Calculated properties

[DFT (r2SCAN)] PbHfS3 (Pnma): m*_DOS (electrons) = 1.8 m₀, conduction-band effective DOS at 300 K = 5.9e+19 per cm³, energy separation between the two lowest conduction bands = 0.00 eV, hole mass = 1.1 m₀, valence-band density-of-states effective mass = 1.7 m₀, VB effective density of states at 300 K = 5.4e+19 per cm³
[hybrid DFT (HSE06)] CdSnP2 chalcopyrite: calculated lowest direct bandgap = 1.14 eV; vs expt.: band gap 1.17 eV (chalcopyrite, 298 K, direct)
[hybrid DFT (HSE06)] VTaC2 (P3), Mo substituting for Ta (Mo_Ta) (site 3 of 3), site fraction 1/9: average DOS within approximately ±0.4 eV of the Fermi level = 0.345 states/eV per atom
[DFT (r2SCAN)] LiMg(NH3)2(BH4)3 (P6_3/m): elastic constant C11 = 33.4 GPa, elastic constant C12 = 13.4 GPa, elastic constant C13 = 8.6 GPa, elastic constant C33 = 31.7 GPa, elastic constant C44 = 7.2 GPa
[r2SCAN+rVV10] CsEu2Cl5 (I4/mcm): energy above hull (E_hull) = 0.0 meV per atom, atomization energy per atom = 4.23 eV/atom, density ρ = 4.41 g cm⁻³
[DFT (r2SCAN)] YPtSn (F-43m): incompressibility = 102 GPa
[DFT (r2SCAN)] SrPdP2O7 (Imma): electron m* (∥ a) = 3.3 m₀, electron m* (∥ c) = 4.3 m₀
[r2SCAN+SOC] K2PdC2 (P-3m1), holes: maximum S²σ/τ at 300 K = 58 ×10¹⁰ W/(m K² s), maximum S²σ/τ at 600 K = 110 ×10¹⁰ W/(m K² s), maximum S²σ/τ at 900 K = 140 ×10¹⁰ W/(m K² s)
[DFT (r2SCAN)] Y2C3 (I-43d), (211) surface, ending in Y over Y and C and, on the other side, ending in Y over C and C: average surface energy = 1.31 J/m^2, mean tensile surface stress τ (in-plane average) = -0.1 N/m
[BLYP] Sr2PbSnO (P4/mmm): mean atomic volume = 29 A^3/atom
[DFT (r2SCAN)] Pd6Sn2Se (P-62m): Fermi-level DOS including spin-orbit effects = 0.28 per eV per atom
[DFT (r2SCAN)] Lu2WO6 (P2/c), (102) surface: specific surface energy = 1.2 J/m^2
[r2SCAN+rVV10] CaAg2SiSe4 (I222): NN Si–Se separation = 2.28 Å, NN Ag–Se separation = 2.61 Å, NN Ca–Se separation = 3.02 Å
[DFT (r2SCAN)] Y3Rh9Si2Bi3 (P-62m): Fermi-level DOS including spin-orbit effects = 0.44 per eV per atom
[r2SCAN+U] Ba2CrO4 (P2_1/m): formation enthalpy = -2.7 eV/atom
[DFT (r2SCAN)] La2Zn3In (Fmmm): nearest-neighbour spacing d(Zn–Zn) = 2.61 Å, NN Zn–In separation = 2.73 Å, NN La–Zn separation = 3.24 Å, NN La–In separation = 3.35 Å